Computed values

According to r2SCAN, Zn3InAlN4 (space group Pna21) has a unit-cell volume of 879.1 Å³ and a number of atoms in the cell of 72.